First-principles data

At the hybrid DFT (HSE06) level, ZnSiN2 [I-42d] (+1% biaxial strain in the (110) plane) shows a strain normal to the (110) plane of -0.590 %. According to DFT (r2SCAN), Co2Ir3 [R-3m] has a mean interband ε2 from 800 to 2500 nm of 84. At the r2SCAN+rVV10 level, SiSe2F5 [C2/m] shows a nearest neighbours (Si–F) of 1.65 Å and a nearest neighbours (Se–Se) of 2.35 Å. At the DFT (r2SCAN) level, Ca5CuGa4 [P4/mmm] shows a plasma frequency of 5.63 eV, a rms Fermi velocity of 7.81 ×10⁵ m/s, a resistivity times mean free path of 13.1 ×10⁻¹⁶ Ω m², a lowest plasma frequency of 5.03 eV, a highest plasma frequency of 5.90 eV and a resistivity times mean free path along best axis of 11.5 ×10⁻¹⁶ Ω m². At the PET-OMat-S (machine-learned potential) level, a Sr-for-Ca substitution (Sr_Ca) in CaCuIn2 [Cmcm] (site fraction 1/8) shows a substitution energy of 0.1 eV. According to r2SCAN shifted to the HSE06 gap, Tl2HgPdF6 [Fm-3m] has a direct absorption at 589 nm of 0.00 per μm and an efficiency of an ideal solar cell 0.5 μm thick by direct absorption of 7.6 %. According to DFT (r2SCAN), a neutral Ca vacancy (V_Ca) in NZP-type CaTi4(PO4)6 (Ca-rich limit) has a unrelaxed formation energy of 11.64 eV and a change of net moment of 2 μB. At the hybrid DFT (HSE06) level, Ba2Ca(BO3)2 [C2/m] shows a computed least direct gap of 5.89 eV and a computed band gap with spin-orbit coupling of 5.90 eV. According to mBEEF, B2 CoAl [Pm-3m] has a density of states within about 0.2 eV of the Fermi level of 0.379 states/eV per atom and a mean Fermi velocity of 2.813 10⁵ m/s. According to r2SCAN+rVV10, an I-42d CuInTe2(110)/I-42d AgAlTe2(110) junction, fit 3 (remark: this method missed its lab check) has a valence offset (film less substrate) of 0.55 eV and a conduction offset (film less substrate) of -0.74 eV. According to hybrid DFT (HSE06), ScTe [P6_3/mmc] (P = 3 GPa) has a computed band gap of 0.0 eV. At the DFT (r2SCAN) level, Ba2IrO5 [Pnma] shows an electron density of states mass of 3.3 m_e, an effective density of conduction states at 300 K of 1.5e+20 per cm³, a distance to the next conduction band of its spin of 0.01 eV, a hole mass of 4.2 m_e, a hole density of states mass of 9.7 m_e and an effective density of valence states at 300 K of 7.6e+20 per cm³. According to DFT-PBEsol, AgBS2 [C2/c] has a mean electron effective mass of 0.70 electron masses. According to DFT (r2SCAN), Cu5AuZnGa2 [Cmc2_1] has a resistivity times mean free path along worst axis of 14.2 ×10⁻¹⁶ Ω m². At the a dielectric-dependent hybrid+SOC level, the BiGaO3–KSbO3 heterointerface, strained to NdGaO3 (001) shows a hole barrier from the first layer into the second of 1.343 eV, a computed first layer's gap of 3.326 eV and a computed second layer's gap of 1.944 eV. According to DFT (r2SCAN), TaRu2Zn [P4/mmm] has an interband ε2 (0.5 eV) of 44, an interband ε2 (0.75 eV) of 37, an interband ε2 (1 eV) of 21, an interband ε2 (1.25 eV) of 10, an interband ε2 (1.5 eV) of 9.1 and an interband ε2 (2 eV) of 16.